Calculated properties

## Mn3Fe2Si3(10-11) slab (P63/mcm), top layer Mn, then FeSi
r2SCAN results
vertical relaxation of surface manganese (negative towards the centre of the slab): -0.19 Å

## 4H-SrMnO3 (P63/mmc), (10-10) surface, ending in half a plane of Sr2O2 over 2 O
r2SCAN+U results
vertical relaxation of surface oxygen (negative towards the centre of the slab): -0.21 Å
vertical relaxation of surface strontium (negative towards the centre of the slab): -0.30 Å

## Sc3CoIn2(100) slab (P4/mmm), top layer half a layer of Sc, then CoIn2
r2SCAN results
vertical relaxation of surface scandium (negative towards the centre of the slab): -0.25 Å

## Ba2BiIrO6(100) slab (P-1), top layer half a layer of Bi, then O
r2SCAN results
vertical relaxation of surface bismuth (negative towards the centre of the slab): -0.23 Å

## Mg13Co (C2/m), (110) surface, ending in Mg over Mg, Mg and 2 Mg
r2SCAN results
vertical relaxation of surface magnesium (negative towards the centre of the slab): 0.14 Å

## oP10-chromium tetraboride(100) slab, top layer half a layer of Cr, then B
r2SCAN results
vertical relaxation of surface chromium (negative towards the centre of the slab): -0.08 Å

## TmNiGa2(021) slab (Cmcm), top layer Tm, then Ga
r2SCAN results
vertical relaxation of surface thulium (negative towards the centre of the slab): -0.13 Å

## NbVO5(102) slab (P4/nmm), top layer O (out of VO3), then O, half a layer of O, Nb, VO3, O, VO2 (out of VO3) and Nb
r2SCAN results
vertical relaxation of surface oxygen (negative towards the centre of the slab): 0.05 Å

## Zn2WO4(010) slab (C2/c), top layer 2 O, then 2 Zn
r2SCAN+U results
vertical relaxation of surface oxygen (negative towards the centre of the slab): -0.01 Å

## monoclinic calcium pyroniobate(001) slab, top layer CaO, then O
r2SCAN results
vertical relaxation of surface calcium (negative towards the centre of the slab): -0.23 Å
vertical relaxation of surface oxygen (negative towards the centre of the slab): -0.16 Å

## CoIrP(100) slab (F-43m), top layer half a layer of P, then CoIr
r2SCAN results
vertical relaxation of surface phosphorus (negative towards the centre of the slab): -0.32 Å

## PdHfF6(10-11) slab (R-3), top layer half a layer of Pd, then F
r2SCAN results
vertical relaxation of surface palladium (negative towards the centre of the slab): -1.04 Å

## Pt2AuAl(100) slab (P4/mmm), top layer half a layer of Pt, then AuAl
r2SCAN results
vertical relaxation of surface platinum (negative towards the centre of the slab): -0.29 Å

## B2 ScIr(111) slab (Pm-3m), top layer half a layer of Ir, then Sc
r2SCAN results
vertical relaxation of surface iridium (negative towards the centre of the slab): -0.42 Å

## Sr2ScGaTe5(010) slab (Cmc21), top layer half a layer of Te, then Te
r2SCAN+rVV10 results
vertical relaxation of surface tellurium (negative towards the centre of the slab): 0.00 Å

## CaLa3Au2(010) slab (Pmc21), top layer Ca, then Au
r2SCAN results
vertical relaxation of surface calcium (negative towards the centre of the slab): -0.06 Å